Computed values

formula, space group, system, method, remark, result
"silicon barium phosphorus oxide glass (Ba/(Si+Ba+P) = 0.25, P/(Si+Ba+P) = 0.25)", -, -, r2SCAN+rVV10, a learned potential made the glass, vibrational entropy (300 K) 2.18 k_B per atom; E_ZPE 93.8 meV atom⁻¹
intermetallic NbAl3, P4/mmm, -, PBEsol+DMFT, -, Sommerfeld coefficient γ 4.700 mJ/(mol K²)
Eu2Cu(SO4)2(OH)4, P21/c, -, DFT (r2SCAN), -, ΔE_hull 0.0 meV atom⁻¹; cohesive energy 4.55 eV/atom; total density of states (TDOS) at EF 0.40 per eV per atom; bare Sommerfeld coefficient 19.5 mJ/(mol K²); crystal density 4.47 g/cc
lanthanum gold indium germanide (La2Au4InGe3), P-4m2, -, DFT (r2SCAN), -, ΔE_hull 13 meV atom⁻¹; cohesive energy 4.23 eV/atom; total density of states (TDOS) at EF 0.37 per eV per atom; bare Sommerfeld coefficient 8.7 mJ/(mol K²); crystal density 10.68 g/cc; formation enthalpy with spin-orbit coupling -0.689 eV/atom
intermetallic BaAg2Al3, P6/mmm, -, DFT (r2SCAN), -, ΔE_hull 31 meV atom⁻¹; cohesive energy 3.35 eV/atom; total density of states (TDOS) at EF 0.32 per eV per atom; bare Sommerfeld coefficient 4.56 mJ/(mol K²); crystal density 5.59 g/cc
PaMnAsO, P4/nmm, -, DFT (r2SCAN), -, ΔE_hull 0.0 meV atom⁻¹; cohesive energy 5.74 eV/atom; total density of states (TDOS) at EF 0.70 per eV per atom; bare Sommerfeld coefficient 6.60 mJ/(mol K²); crystal density 9.72 g/cc; formation enthalpy with spin-orbit coupling -1.928 eV/atom
ordered W0.25Mo0.75N2, P-6m2, -, "r2SCAN, harmonic", -, "upper-to-lower edge frequency ratio of the lowest phonon band gap (r2SCAN, 1 if no gap) 1.31; r2SCAN zero-point vibrational energy 101.3 meV atom⁻¹; vibrational contribution to the entropy at 298 K using the r²SCAN functional 32.1 J/(mol K)"
intermetallic MnFeZn2, P4mm, -, DFT (r2SCAN), -, ΔE_hull 70 meV atom⁻¹; cohesive energy 2.72 eV/atom; total density of states (TDOS) at EF 0.37 per eV per atom; bare Sommerfeld coefficient 3.52 mJ/(mol K²); crystal density 7.41 g/cc
iron gold oxide (Fe3AuO), Cmcm, -, DFT (r2SCAN), -, ΔE_hull 230 meV atom⁻¹; cohesive energy 4.39 eV/atom; total density of states (TDOS) at EF 0.35 per eV per atom; bare Sommerfeld coefficient 4.15 mJ/(mol K²); crystal density 10.14 g/cc; formation enthalpy with spin-orbit coupling -0.357 eV/atom
Ba4SrFeW2O12, C2/m, element: Sr, harmonic phonons in HSE06 (with PBEsol+U's Born charges), -, "upper-to-lower edge frequency ratio of the lowest phonon band gap (HSE06, 1 if no gap) 1.05; ZPE (HSE06) 53.9 meV atom⁻¹; S_vib (298 K, HSE06) 526 J/(mol K); heat capacity at 298 K in the harmonic approximation (HSE06) 410 J/(mol K); strontium phonon band centre (HSE06 hybrid functional) 172 1/cm; ⟨F⟩_Sr (HSE06) 172 N/m"
zirconium rhodium indium boride (Zr2Rh5InB2), P4/mbm, -, DFT (r2SCAN), -, ΔE_hull 30 meV atom⁻¹; cohesive energy 6.15 eV/atom; total density of states (TDOS) at EF 0.41 per eV per atom; bare Sommerfeld coefficient 9.6 mJ/(mol K²); crystal density 9.84 g/cc
CsCl-type CsAu, -, -, DFT (r2SCAN), -, vib. entropy (50 K) 45.0 J/(mol K); vib. entropy (100 K) 77.0 J/(mol K); vib. entropy (200 K) 110.8 J/(mol K); vib. entropy (298 K) 130.6 J/(mol K); vib. entropy (600 K) 165.4 J/(mol K); vib. entropy (1000 K) 191.0 J/(mol K)